Q: What does r2SCAN give for Hf2MoZn (#123)?
A: The unit cell volume (Z = 1) is 71.76 Å³.